With PBE, we obtain for trigonal LaAl$_2$As$_2$ [P-3m1, No. 164] (remark: doubtful: it includes the strain energy of another functional's geometry) a formation energy of -0.56 eV atom⁻¹. With r2SCAN, we obtain for rhombohedral Y$_2$PaPO$_4$ [R-3m, No. 166] a formation energy of -3.45 eV atom⁻¹. With r2SCAN, we obtain for NaFe(SeO3)2 [P21/c] a formation energy of -1.26 eV atom⁻¹. Calculations on orthorhombic PO$_2$ [Fdd2, No. 43] with HSE06 yield a formation energy of -1.83 eV atom⁻¹.